Calculated properties

C$_8$H$_9$BrO$_2$ (space group Pnma) by r2SCAN+rVV10 -> hull distance 241 meV per atom, E$_{coh}$ per atom 4.69 eV per atom, density 1.85 g cm⁻³
Sc$_2$GeO$_5$ (space group C2/c) by DFT (r2SCAN) -> m$_e$* 0.99 mₑ
ordered Hf$_{0.5}$Zr$_{0.5}$Fe$_2$ (space group F$\bar{4}$3m), +2% strain applied along the [001] axis by GAM -> net magnetic moment μ 1.22 μ_B/atom
W$_5$Si$_3$ contact to AlN(10$\bar{1}$0) by r2SCAN with HSE06 band edges (remark: this method failed its lab check) -> n-type Schottky barrier 2.52 eV, p-type Schottky barrier 3.08 eV
SrRhCu$_2$Ga$_4$ (space group R$\bar{3}$m) by DFT (r2SCAN) -> imaginary dielectric function ε$_2$ (interband only) at 3 eV 10, imaginary dielectric function ε$_2$ (interband only) at 5 eV 9.0
Al$_3$O (space group P6$_3$22), using the Sc$_3$O cell parameters by DFT (PBEsol) -> density of electronic states g(E) within roughly 0.2 eV on either side of the Fermi level 0.357 states/eV per atom
PrLuO$_3$ (space group Pnma) by DFT (r2SCAN) -> Lu-site V$_{zz}$ 6.65 ×10²¹ V/m², Lu quadrupolar asymmetry parameter η$_Q$ 0.65, absolute value of eQV_zz/h at the lutetium nucleus 562 MHz, highest-frequency Lu NQR line 115 MHz
Sr$_2$ScIrO$_6$ (space group C2/m) by DFT (r2SCAN) -> ⟨μ$_{spin}$(Ir)⟩ including induced moments 1.99 μB
La$_4$IrIn (space group F$\bar{4}$3m) by DFT (r2SCAN) -> calculated E$_g$^SOC 0.00 eV
Mg$_2$Pd$_2$Zn$_3$ (space group C2/m) by DFT (r2SCAN) -> single-crystal elastic constant C11 75.7 GPa, single-crystal elastic constant C12 68.0 GPa, single-crystal elastic constant C13 68.5 GPa, single-crystal elastic constant C22 138 GPa, single-crystal elastic constant C23 91.4 GPa, single-crystal elastic constant C33 125 GPa
Ca$_2$GeSe$_3$ (space group Immm) by r2SCAN + SOC -> intrinsic σ/τ at 900 K 0.0027 ×10¹⁸ per Ω m s
SmCu3Fe4O12 (space group No. 204) by r2SCAN+U -> frequency-pressure slope of the highest phonon mode 4.2 cm-1/GPa, Grüneisen parameter of the highest-frequency mode 1.48, minimum mode Grüneisen parameter for frequencies at or above 50 cm-1 0.2, bulk modulus (K) 210 GPa